Computed values

r2SCAN meta-GGA gives Ba20Ru11IrO48 (Pm) a nearest neighbours (Ru–O) of 1.87 Å, a nearest neighbours (Ir–O) of 2.01 Å and a nearest neighbours (Ba–O) of 2.55 Å. r²SCAN+rVV10 predicts that Ba2GeTe2S2 (P21/m) has a nearest neighbours (Ge–S) of 2.23 Å, a nearest neighbours (Ge–Te) of 2.57 Å and a nearest neighbours (Ba–S) of 3.19 Å.